r²SCAN run on Na4Li3Mn5O12 in C2/m (remark: another spin order may be lower) finished: total magnetic moment = 18.0 μB per formula unit